Cu3AgCl4 (copper silver chloride) in I-42m, no. 121 (-1.6% biaxial strain in the (001) plane) was studied in MACE-MPA-0+D3(BJ) (machine-learned potential), where its volume equals 20.6 Å^3/atom. Within r2SCAN meta-GGA, La3Al5O12 (lanthanum aluminum oxide) in Ia-3d, no. 230 is found to have a frequency ω of the strongest infrared-active mode of 411 cm^-1, an integrated molar absorption coefficient of the strongest IR band of 3178 km/mol, a combined IR intensity of all vibrational modes of 16025 km/mol and a maximum polar-mode LO frequency ω_LO of 798 cm^-1. intermetallic CuAl5 in P4/mmm, no. 123 was studied in r2SCAN meta-GGA, where its Cu-3d N(E_F) per eV per Cu atom equals 0.091 and its Al-3p N(E_F) per eV per Al atom equals 0.25. Within r2SCAN meta-GGA, CrRhGa2 in Fm-3m is found to have a site-resolved magnetic moment (Cr) of 3.23 μ_B, a site-resolved magnetic moment (Rh) of 0.03 μ_B and a site-resolved magnetic moment (Ga) of -0.05 μ_B. ZnAl2Te3Se in P1 was studied in r²SCAN+rVV10, where its B/G ratio equals 1.67, its longitudinal sound velocity v_L equals 3.83 km/s, its S-wave velocity V_S equals 2.21 km/s, its Debye-averaged speed of sound equals 2.45 km/s, its T_Debye equals 239 K and its minimum lattice thermal conductivity κ_min equals 0.49 W m-1 K-1. Within r²SCAN+rVV10, C24H26CuO4 in P-1 is found to have a volume of 8.8 Å^3/atom. C9H11FN6O2 in P-1, no. 2 was studied in r²SCAN+rVV10, where its distance to the convex hull equals 151 meV/atom, its cohesive energy equals 4.85 eV per atom and its crystallographic density D_x equals 1.61 g cm⁻³. Zr on Y's site in RbYS2 in R-3m (in the growth that favours it most) was studied in r²SCAN+rVV10 with HSE06 band edges (remark: further charges may be stable), where its formation energy with the Fermi level at midgap equals -0.51 eV. Within r²SCAN+rVV10, CsBa2SnS4Cl in I4/mcm, no. 140 is found to have a distance to the convex hull of 0.0 meV/atom, a cohesive energy of 4.34 eV per atom, a crystallographic density D_x of 4.25 g cm⁻³ and a formation energy per atom including spin-orbit coupling of -1.863 eV per atom. As measured, CsBa2SnS4Cl (α, monoclinic) has a density of 4.17 g/cm³ (calculated from X-ray cell). Hf3Pt2AuZn3 in P-62m was studied in r2SCAN meta-GGA, where its Re(ε) at 633 nm equals 9.1 and its ε_2 at 633 nm equals 27. MoRh in R-3m was studied in DFT-LDA, where its volume equals 14.1 Å^3/atom. Within r²SCAN+rVV10, Sb-121 Moessbauer spectrometry of BaMgBiSb (barium magnesium bismuth antimonide) in I4/mmm, no. 139 is found to have a Sb Mössbauer isomer shift with respect to InSb of 1.09 mm/s, a quadrupole coupling eQV_zz at the Sb site of -0.79 mm/s, a zz component of the Sb electric-field-gradient tensor in its principal axis system of 1.81 ×10²¹ V/m² and a Sb quadrupolar asymmetry parameter η_Q of 0.00.